Simulation summary

r2SCAN+rVV10 predicts that the β-silicon nitride-structured Si3N4(0001)/Cu(001) interface has an interfacial distance of 1.47 Å.

r2SCAN+rVV10 predicts that the rutile-structured SiO2(110)/Cu(111) interface has an interfacial distance of 1.99 Å.

r2SCAN+rVV10 gives the B-terminated HfB2(0001)/Ta(110) interface an interfacial distance of 1.71 Å.

r2SCAN+rVV10 gives In(101) on NaF(110) (rock salt structure) an interfacial distance of 2.76 Å.